First-principles data

Formula	Symmetry	Method	Remark	Net magnetic moment [μB/formula unit]
LaPd₅	P6/mmm, #191	DFT-r2SCAN	-	0.00
Li₂CrOF₅	Cm, #8	AM05	another spin order may be lower	1.00
Th₄Ni₂InGe₄	C2/m, #12	DFT-r2SCAN	-	0.00
Pd₅Au₂Tl	P4/mmm, #123	DFT-r2SCAN	-	0.00